[r²SCAN] (110)-oriented In3GeO6 surface (space group #36) (remark: on (110), next to In and O): barrier to splitting adsorbed H2 in r2SCAN = 0.74 eV, barrier to splitting gaseous H2 in r2SCAN = 0.68 eV, transition-state energy for splitting H2 in r2SCAN = 0.68 eV
[r²SCAN] (10-10)-oriented Lu2Mn12P7 surface (space group #174) (remark: on the Mn2P side of (10−10), next to Mn): barrier to splitting adsorbed H2 in r2SCAN = 0.00 eV, energy of H2's fragments side by side in r2SCAN = -1.38 eV, transition-state energy for splitting H2 in r2SCAN = -0.29 eV